Calculated properties

crystal  space group  functional  result
CoPtNi2  P4/mmm  rSCAN  unit-cell volume (4 atoms) 48.12 Å³; volume per atom 12.03 Å³
BiS2  C2/m  r2SCAN+D4  unit-cell volume 581.0 Å³; number of formula units Z 8; volume per atom 24.21 Å³
Al6N5P  No. 146  PBEsol  unit-cell volume (hexagonal axes) 424.1 Å³; number of formula units Z 3
N4Si2Sn  No. 11  PBEsol  unit-cell volume (Z = 2) 172.6 Å³
BaGe3NaNdO9  No. 19  r2SCAN  unit-cell volume (60 atoms) 888.0 Å³; volume per atom 14.80 Å³
Cl6GaSb  No. 14  r2SCAN+rVV10  unit-cell volume (32 atoms) 900.5 Å³
CaCoLa2O6  No. 148  MACE-MPA-0 (machine-learned potential)  unit-cell volume (hexagonal axes, Z = 3) 395.0 Å³
RbTlIn2Cl4  P2/m  OFR2  unit-cell volume (8 atoms) 256.1 Å³; volume per atom 32.01 Å³